Crystal; Symmetry; System; Functional; Mean transverse normal strain [%]
La2Ni3ZnSb4; P-4m2; +0.5% uniaxial deformation along [110]; PBEsol; -0.183
Y3ScO6; R3; +1.6% uniaxial deformation along [0001]; HSE06; -0.360
Na3Ag3Sb2; R-3m; -1% uniaxial deformation along [0001]; HSE06; 0.222
tellurobismuthite (bismuth telluride); -; +0.8% uniaxial deformation along [0001]; HSE06+D3; -0.173
vanadium monotelluride; Cmcm; -1.2% uniaxial deformation along [100]; PBEsol; 0.503
magnesium orthosilicate; P-3m1; -2.4% uniaxial deformation along [1-100]; r2SCAN; 0.638